## chalcopyrite ZnGeP2
Boltzmann equation in r2SCAN+rVV10 results
share of the lattice thermal conductivity that is tunnelling between modes at 300 K by the Boltzmann equation in r2SCAN: 0.48 %
ratio of the best direction's lattice thermal conductivity to the worst's at 300 K by the Boltzmann equation in r2SCAN: 1.04
lattice thermal conductivity in its worst direction at 300 K by the Boltzmann equation in r2SCAN: 42.47 W/(m K)
mean width of the phonons, as a share of their frequency, at 300 K by the Boltzmann equation in r2SCAN: 0.66 %
mean lattice thermal conductivity at 300 K by the Boltzmann equation in r2SCAN: 43.54 W/(m K)
lab value: thermal conductivity = 36 W/(m K) (chalcopyrite, single crystal)

## Nb2CaO4 [Pbcm]
Boltzmann equation in r2SCAN results
share of the lattice thermal conductivity that is tunnelling between modes at 300 K by the Boltzmann equation in r2SCAN: 1.34 %
ratio of the best direction's lattice thermal conductivity to the worst's at 300 K by the Boltzmann equation in r2SCAN: 3.01
lattice thermal conductivity in its worst direction at 300 K by the Boltzmann equation in r2SCAN: 11.44 W/(m K)
mean width of the phonons, as a share of their frequency, at 300 K by the Boltzmann equation in r2SCAN: 0.55 %
mean lattice thermal conductivity in r2SCAN at 300 K: 25.95 W/(m K)

## AlZnAsSe [Pmn2_1]
Boltzmann equation in r2SCAN+rVV10 results
share of the lattice thermal conductivity that is tunnelling between modes at 300 K by the Boltzmann equation in r2SCAN: 0.45 %
ratio of the best direction's lattice thermal conductivity to the worst's at 300 K by the Boltzmann equation in r2SCAN: 1.11
lattice thermal conductivity in its worst direction at 300 K by the Boltzmann equation in r2SCAN: 15.18 W/(m K)
mean width of the phonons, as a share of their frequency, at 300 K by the Boltzmann equation in r2SCAN: 0.71 %
mean lattice thermal conductivity at 300 K by the Boltzmann equation in r2SCAN: 15.78 W/(m K)
mean lattice thermal conductivity in r2SCAN with dispersion forces at 300 K in grains of 20 nm: 3.3 W/(m K)

## VCuLi2Se2S2 [Pmn2_1]
Boltzmann equation in r2SCAN results
share of the lattice thermal conductivity that is tunnelling between modes at 300 K by the Boltzmann equation in r2SCAN: 3.85 %
ratio of the lattice thermal conductivity in r2SCAN at 300 K in the best direction to that in the worst: 1.8
lattice thermal conductivity in r2SCAN at 300 K in the worst direction: 2.32 W/(m K)
mean width of the phonons, as a share of their frequency, in r2SCAN at 300 K: 2.9 %
mean lattice thermal conductivity at 300 K by the Boltzmann equation in r2SCAN: 3.17 W/(m K)

## WO3 [Pbcm]
Boltzmann equation in r2SCAN results
share of the lattice thermal conductivity that is tunnelling between modes at 300 K by the Boltzmann equation in r2SCAN: 11.11 %
ratio of the best direction's lattice thermal conductivity to the worst's at 300 K by the Boltzmann equation in r2SCAN: 1.89
lattice thermal conductivity in its worst direction at 300 K by the Boltzmann equation in r2SCAN: 5.37 W/(m K)
mean width of the phonons, as a share of their frequency, at 300 K by the Boltzmann equation in r2SCAN: 1.84 %
mean lattice thermal conductivity in r2SCAN at 300 K: 7.1 W/(m K)

## Al2SbP [I-42d]
Boltzmann equation in r2SCAN+rVV10 results
share of the lattice thermal conductivity that is tunnelling between modes at 300 K by the Boltzmann equation in r2SCAN: 0.45 %
ratio of the best direction's lattice thermal conductivity to the worst's at 300 K by the Boltzmann equation in r2SCAN: 1.08
lattice thermal conductivity in its worst direction at 300 K by the Boltzmann equation in r2SCAN: 30.23 W/(m K)
mean width of the phonons, as a share of their frequency, at 300 K by the Boltzmann equation in r2SCAN: 0.41 %
mean lattice thermal conductivity at 300 K by the Boltzmann equation in r2SCAN: 31.93 W/(m K)

## ZnHgSi2P4 [I-4]
Boltzmann equation in r2SCAN results
share of the lattice thermal conductivity that is tunnelling between modes at 300 K by the Boltzmann equation in r2SCAN: 1.00 %
ratio of the best direction's lattice thermal conductivity to the worst's at 300 K by the Boltzmann equation in r2SCAN: 1.12
lattice thermal conductivity in its worst direction at 300 K by the Boltzmann equation in r2SCAN: 7.92 W/(m K)
mean width of the phonons, as a share of their frequency, at 300 K by the Boltzmann equation in r2SCAN: 1.00 %
mean lattice thermal conductivity in r2SCAN at 300 K: 8.5 W/(m K)

## Zr3MgLa2Sr2O12 [P1]
Boltzmann equation in r2SCAN results
share of the lattice thermal conductivity that is tunnelling between modes at 300 K by the Boltzmann equation in r2SCAN: 18.86 %
ratio of the best direction's lattice thermal conductivity to the worst's at 300 K by the Boltzmann equation in r2SCAN: 1.19
lattice thermal conductivity in its worst direction at 300 K by the Boltzmann equation in r2SCAN: 2.73 W/(m K)
mean width of the phonons, as a share of their frequency, at 300 K by the Boltzmann equation in r2SCAN: 3.06 %
mean lattice thermal conductivity in r2SCAN at 300 K: 3.04 W/(m K)